Computed values

We ran r2SCAN on CaScPd2Al4 [Amm2] and found that its absolute value of eQV_zz/h at the scandium nucleus is 17.3 MHz and its highest zero-field quadrupole resonance frequency of the Sc nuclei is 3.36 MHz. When HfS2 [R-3m] (at 300 K) is calculated with r2SCAN+rVV10, the median velocity of phonons carrying heat along the best-conducting direction is 2.5 km s⁻¹ and the median τph (heat carriers, highest-κ direction) is 22 ps. When Sc4PdGe3 [Pmm2] is calculated with r2SCAN, the bulk elastic modulus is 99 GPa. We ran r2SCAN+rVV10 on NaAgSnCl4 [Imma] and found that its Bader partial charge averaged over Na sites is 0.88 e, its Bader partial charge averaged over Ag sites is 0.61 e, its Bader partial charge averaged over Sn sites is 1.33 e and its Bader partial charge averaged over Cl sites is -0.70 e. When La2Ir4Ga3Sn [P-4m2] is calculated with r2SCAN, the calculated band gap including spin-orbit coupling is 0.00 eV. When the point defect V_O in Pb2O3 [R-3] (chemical potential limit: equilibrium with host decomposition phases) is calculated with r2SCAN+rVV10 with HSE06 band edges (remark: further charges may be stable), the defect formation energy E^f for a mid-gap Fermi level is 1.69 eV. When holes in Na4SnS4 [P-421c] is calculated with r2SCAN with spin–orbit coupling, the S (600 K, doping 1e+18 cm⁻³) is 710 μV K⁻¹, the S (600 K, doping 1e+19 cm⁻³) is 512 μV K⁻¹, the S (600 K, doping 1e+20 cm⁻³) is 317 μV K⁻¹ and the S (600 K, doping 1e+21 cm⁻³) is 144 μV K⁻¹. When K2CdSiSe4 [I-42m] is calculated with HSE06, the minimum optical phonon frequency ω_min at the Γ point (imaginary modes negative) is 63.79 1/cm. When Tc7Ir [P-6m2] is calculated with time-dependent r2SCAN, the position of the main maximum of −Im(1/ε) in TD-DFT is 28.7 eV. When the point defect F_O (site 2 of 6) in NbTi3O8 [Pmm2] (1/16 substitution) is calculated with r2SCAN, the ΔE_sub is 0.6 eV. We ran r2SCAN on Ru3InSiGe [I4/mmm] and found that its minimum optical phonon frequency ω_min at the Γ point (imaginary modes negative) is -45.90 1/cm. When HfZr2N4 [Cmcm] is calculated with r2SCAN with spin–orbit coupling (remark: The undoped crystal's own electrons and holes change the coefficient by 10 μV/K or more up to 10¹⁸ per cm³ at 300 K, up to 10¹⁹ at 600 K and up to 10²⁰ at 900 K, and the second set's often at heavier doping and lower temperature too. Those values, of which some even have their sign reversed, hang on the gap, and on giving electrons and holes the same relaxation time. r2SCAN usually makes a gap too narrow. HSE06 gives these bands a gap of 0.71 eV), the S (undoped, 300 K) is -171 μV K⁻¹, the S (undoped, 600 K) is -82 μV K⁻¹ and the S (undoped, 900 K) is -53 μV K⁻¹.